First-principles data

## ScAl3(110) [Pm-3m] on W(110) [Im-3m], fit 4
r2SCAN+rVV10 results
work of separation: 3.67 J/m²
shortest distance across: 2.46 Å
contact potential: -0.879 eV

## Co(0001) [P63/mmc] on WN(0001) [P-6m2]
r2SCAN+rVV10 results
work of separation: 5.77 J/m²
shortest distance across: 2.41 Å
contact potential: -0.201 eV

## TiSi2(001) [Cmcm] on NbAs2(20-1) [C2/m]
r2SCAN+rVV10 results
work of separation: 2.26 J/m²
shortest distance across: 2.43 Å
contact potential: -0.55 eV

## MgMoN2(0001) [P63/mmc] on ZnGa2O4(111) [Fd-3m]
r2SCAN+rVV10 results
work of separation: 4.48 J/m²
shortest distance across: 2.03 Å
interface dipole: 0.88 eV

## NbGe2(10-10) [P6222] on Ni3B(001) [Pnma]
r2SCAN+rVV10 results
work of separation: 4.14 J/m²
shortest distance across: 2.24 Å
contact potential: -0.98 eV

## LiCl(100) [Fm-3m] on ScAlN2(100) [Pmc21] [wurtzite (11-20)], fit 3
r2SCAN+rVV10 results
work of separation: 0.716 J/m²
shortest distance across: 1.91 Å
interface dipole: 0.369 eV

## PdHg(101) [P4/mmm] on Mg2PN3(100) [Cmc21]
r2SCAN+rVV10 results
remark: this method failed a lab check: work of separation
work of separation: 0.99 J/m²

## Fm-3m PbS(110) on I-42m Cu2HgSiTe4(110), fit 3
r2SCAN+rVV10 results
work of separation: 0.652 J/m²
shortest distance across: 2.17 Å
interface dipole: -0.305 eV

## R-3m NaYS2(10-14) on F-43m BAs(110), fit 3
r2SCAN+rVV10 results
work of separation: 0.372 J/m²
shortest distance across: 1.97 Å
interface dipole: -0.840 eV

## P-3m1 Sc2C(01-11) on F-43m TbNiSb(110)
r2SCAN+rVV10 results
remark: this method failed a lab check: work of separation
work of separation: 1.95 J/m²

## Pcca BiGaO3(001) on Pnma Cs2S(100)
r2SCAN+rVV10 results
work of separation: 0.51 J/m²
shortest distance across: 2.66 Å
interface dipole: 3.20 eV

## Sb2S3(100) [Pnma] on RbAu(100) [Pm-3m]
r2SCAN+rVV10 results
work of separation: 0.69 J/m²
shortest distance across: 2.75 Å

## SrHg(100) [Pm-3m] on InP(100) [F-43m]
r2SCAN+rVV10 results
remark: this method failed a lab check: work of separation
work of separation: 1.50 J/m²

## Nb3Sn(100) [Pm-3n] on Al2O3(11-23) [R-3c]
r2SCAN+rVV10 results
remark: this method failed a lab check: work of separation
work of separation: 2.12 J/m²

## SnSe2(0001) [P-3m1] on KCuO2(010) [Cmcm]
r2SCAN+rVV10 results
work of separation: 0.258 J/m²
shortest distance across: 3.22 Å
interface dipole: 2.50 eV

## P63/mmc AuSn(10-11) on Immm Ti3B4(001)
r2SCAN+rVV10 results
work of separation: 2.98 J/m²
shortest distance across: 2.52 Å
contact potential: 0.61 eV